1. MnTiV2O6 (space group P1): r²SCAN+U field gradient Vzz (Mn) 3.59 ×10²¹ V/m², field gradient's asymmetry (Mn) 0.09, quadrupole coupling size (Mn) 28.6 MHz, highest NQR line (Mn) 8.57 MHz, field gradient Vzz (Ti) 2.75 ×10²¹ V/m², field gradient's asymmetry (Ti) 0.15
2. C5H6ClNO4S2 (space group P2_1/c): r²SCAN+rVV10 field gradient Vzz (N) -7.12 ×10²¹ V/m², field gradient's asymmetry (N) 0.41, quadrupole coupling size (N) 3.52 MHz, highest NQR line (N) 3.00 MHz, field gradient Vzz (Cl) 31.8 ×10²¹ V/m², field gradient's asymmetry (Cl) 0.16
3. As1 Cu1 Pd5 (space group P4/mmm): r²SCAN field gradient Vzz (Cu) 0.58 ×10²¹ V/m², field gradient's asymmetry (Cu) 0.00, quadrupole coupling size (Cu) 3.08 MHz, highest NQR line (Cu) 1.54 MHz, field gradient Vzz (As) 0.69 ×10²¹ V/m², field gradient's asymmetry (As) 0.00
4. MnRh4Ir (space group Cmmm): r²SCAN field gradient Vzz (Mn) -0.57 ×10²¹ V/m², field gradient's asymmetry (Mn) 0.49, quadrupole coupling size (Mn) 4.58 MHz, highest NQR line (Mn) 1.32 MHz
5. Y3ZnGa3 (space group C2/m): r²SCAN field gradient Vzz (Zn) 3.66 ×10²¹ V/m², field gradient's asymmetry (Zn) 0.40, quadrupole coupling size (Zn) 10.8 MHz, highest NQR line (Zn) 3.14 MHz
6. Co2 Cu1 O7 Rb4 (space group P-1): r²SCAN+U field gradient Vzz (Cu) -3.69 ×10²¹ V/m², field gradient's asymmetry (Cu) 0.05, quadrupole coupling size (Cu) 19.6 MHz, highest NQR line (Cu) 9.83 MHz, field gradient Vzz (Co) -7.26 ×10²¹ V/m², field gradient's asymmetry (Co) 0.29
7. Mg3 Pd1 Sn1 (space group Pmma): r²SCAN field gradient Vzz (Pd) -7.64 ×10²¹ V/m², field gradient's asymmetry (Pd) 0.44, quadrupole coupling size (Pd) 122 MHz, highest NQR line (Pd) 35.3 MHz, field gradient Vzz (Sn) 9.57 ×10²¹ V/m², field gradient's asymmetry (Sn) 0.15
8. SrZrPd2Sb2 (space group P-3m1): r²SCAN field gradient Vzz (Sr) -1.02 ×10²¹ V/m², field gradient's asymmetry (Sr) 0.00, quadrupole coupling size (Sr) 7.51 MHz, highest NQR line (Sr) 1.25 MHz, field gradient Vzz (Zr) 5.62 ×10²¹ V/m², field gradient's asymmetry (Zr) 0.00